Calculated properties

A H interstitial (H_i) in ordered CdTe0.2Se0.8 [P3m1] was studied in the study of a defect (r²SCAN+rVV10, against HSE06's band edges), where its defect formation energy E_f (EF at midgap, most favorable chemical potentials) equals 1.70 eV.
Within the study of a defect (r²SCAN, against HSE06's band edges), Ti at the Al position (Ti_Al) in Zn2AlO2N [Cmc21] is found to have a defect formation energy E_f (EF at midgap, most favorable chemical potentials) of -0.46 eV.